PET-OMat-S (machine-learned potential) run on CdCs2SbH [P2_1/m, monoclinic] finished: unit-cell volume = 404.5 Å³, number of formula units Z = 2
PBEsol run on Ba2UMnO6 [Fm-3m] finished: unit-cell volume (Z = 4) = 581.5 Å³
r²SCAN run on Nb4GeC3 [P-43m, cubic] finished: unit-cell volume = 130.3 Å³, number of atoms in the cell = 8, volume per atom = 16.29 Å³
r²SCAN+rVV10 run on In3SbSe6 [C2/m, monoclinic] finished: unit-cell volume (20 atoms) = 530.8 Å³